Computed values

Compound, Symmetry, Method, Remark, Formation energy per atom [eV/atom]
Gd(OH)2Br, P21/m, r2SCAN+rVV10, -, -2.2
CdMg4S4Se, R3m, r²SCAN, -, -1.5
HgV2O6, Ccce, r2SCAN+rVV10, -, -1.9
Li2HfZrIr2Ge2, P-4m2, r²SCAN, -, -0.8
ReVB2, Amm2, r2SCAN+rVV10, -, -0.6
Rb2Cd2SbP, P-6m2, r2SCAN+rVV10, -, -0.4
C14H11ClN4O2S, P-1, r2SCAN+rVV10, -, -0.1
Pd3Tl2Se2, R-3m, r²SCAN, -, -0.4
RbOsF6, R-3m, AM05, doubtful: it includes the strain energy of another functional's geometry, -2.1
Ca2In, Pnma, GGA-PBEsol, -, -0.4
K4U3S10, I4mm, r2SCAN+rVV10, -, -1.5
NaMnRuF6, P42nm, r2SCANh, -, -2.6